Computed values

Task: estimate the r2SCAN result for ordered Ti0.5Zr0.5O2 (C2/m, no. 12) (+3% axial strain in the [001] direction).
Answer: volume per atom 13.5 Å³/atom

Task: estimate the PBEsol result for the (011) surface of La3Si (Pnma).
Answer: E_surf 0.88 J/m^2

Q: What does r2SCAN give for SrCaZnF6 (P-31c)?
A: The static dielectric constant κ is 8.4.

Q: What does PBEsol + spin-orbit coupling give for W2CoB2 (Immm, no. 71)?
A: The ρa(300 K) is 20 uOhm cm, the ρ (I ∥ b) at 300 K is 16 uOhm cm and the c-axis resistivity at 300 K is 26 uOhm cm.

Q: What does r2SCAN+rVV10 give for orthorhombic GeS (temperature: 600 K)?
A: The median mean free path (MFP) of heat-conducting phonons is 11 nm, the κ-weighted median phonon speed is 2.0 km/s and the median phonon scattering time for heat-carrying modes is 4.9 ps.

Q: What does HSE06 + spin-orbit coupling give for electrons as charge carriers in HgCd2Se2S (Cmc21, no. 36)?
A: The Seebeck coefficient at 600 K and a carrier concentration of 1e+18 cm⁻³ is -296 μV/K and the Seebeck coefficient at 600 K and a carrier concentration of 1e+19 cm⁻³ is -126 μV/K.

Task: estimate the r2SCAN result for Ti2GeN (P63/mmc, no. 194).
Answer: formation energy from the elements -1.30 eV atom⁻¹

Task: estimate the r2SCAN result for Sn3Ge5 (Ama2).
Answer: volume per atom 27.2 Å³/atom

Q: What does r2SCAN give for YGa2Al (P4/mmm, no. 123)?
A: The lightness (L*) is 87, the color coordinate a* is -2, the b* (CIELAB color) is 0.00 and the CIELAB chroma C* is 2.

Q: What does r2SCAN+rVV10 give for Rb2BaNp2S7 (I4/mmm, no. 139)?
A: The main component Vzz of the EFG tensor at Rb is -0.55 ×10²¹ V/m², the EFG asymmetry parameter η at the Rb site is 0.21, the absolute value of the nuclear quadrupole coupling constant of rubidium is 1.78 MHz, the maximum rubidium nuclear quadrupole resonance (NQR) frequency is 0.894 MHz, the main component Vzz of the EFG tensor at Ba is -1.49 ×10²¹ V/m² and the EFG asymmetry parameter η at the Ba site is 0.29.

Task: estimate the r2SCAN+rVV10 result for KCaSmBr6 (P-31c, no. 163).
Answer: formation energy from the elements -2.16 eV atom⁻¹

Task: estimate the r2SCAN + spin-orbit coupling result for Ca2Ni15Al2 (R-3m, no. 166).
Answer: MAE per unit volume 0.42 MJ/m³, magnetocrystalline energy 0.042 meV per magnetic atom, μ₀H_K 3.7 T, magnetic hardness parameter κ 2.53, theoretical (BH)_max 16 kJ/m³ and spin magnetisation 0.29 T